Compound & Symmetry & Case & Method & CO bond length after adsorption [Å] \\
\hline
AlRhF6 & R-3 & (01-12) surface & r2SCAN meta-GGA & 1.117 \\